Computed values

[r2SCAN meta-GGA] Ta4AuSiC2 [P-6m2]: energy above hull = 91 meV/atom, cohesive energy = 7.41 eV/atom, states at Fermi level = 0.37 per eV per atom, unenhanced Sommerfeld coefficient = 6.96 mJ/(mol K²), density = 14.15 g/cm³, formation energy with spin-orbit coupling = -0.528 eV/atom
[r2SCAN meta-GGA] Ni2CuAl2 [C2/c]: energy above hull = 108 meV/atom, cohesive energy = 4.51 eV/atom, states at Fermi level = 0.35 per eV per atom, unenhanced Sommerfeld coefficient = 4.15 mJ/(mol K²), density = 6.58 g/cm³